Computed values

[diffusion Monte Carlo on cohesion (with LDA's fixed nodes)] Ca3AsN [Pm-3m]: cohesive energy E_coh from diffusion quantum Monte Carlo = 3.86 eV per atom
[diffusion Monte Carlo on cohesion (with LDA's fixed nodes)] Cs2SiF6 [No. 225]: cohesive energy E_coh from diffusion quantum Monte Carlo = 4.72 eV per atom
[diffusion Monte Carlo on cohesion (with LDA's fixed nodes)] CaMg2Sb2 [No. 164]: cohesive energy E_coh from diffusion quantum Monte Carlo = 2.92 eV per atom
[diffusion Monte Carlo on cohesion (with LDA's fixed nodes)] anti-Ruddlesden-Popper Ca4Sb2O [I4/mmm]: cohesive energy E_coh from diffusion quantum Monte Carlo = 3.96 eV per atom
[diffusion Monte Carlo on cohesion (with LDA's fixed nodes)] Sc2Se3 [C2/m]: cohesive energy E_coh from diffusion quantum Monte Carlo = 5.08 eV per atom; vs experimental value: Sc2Se3 (Fddd): cohesive energy 4.91 eV per atom (heats of formation)
[diffusion Monte Carlo on cohesion (with LDA's fixed nodes)] antifluorite Rb2O [No. 225]: cohesive energy E_coh from diffusion quantum Monte Carlo = 2.53 eV per atom; vs experimental value: cohesive energy 177.8 kcal/mol
[diffusion Monte Carlo on cohesion (with LDA's fixed nodes)] Ca4SbAsO [No. 129]: cohesive energy E_coh from diffusion quantum Monte Carlo = 4.11 eV per atom
[diffusion Monte Carlo on cohesion (with LDA's fixed nodes)] Cs3InH6 [No. 12]: cohesive energy E_coh from diffusion quantum Monte Carlo = 2.08 eV per atom
[diffusion Monte Carlo on cohesion (with LDA's fixed nodes)] NaScS2 [No. 166]: cohesive energy E_coh from diffusion quantum Monte Carlo = 4.66 eV per atom
[diffusion Monte Carlo on cohesion (with LDA's fixed nodes)] BaSrBe4P4 [No. 65]: cohesive energy E_coh from diffusion quantum Monte Carlo = 3.81 eV per atom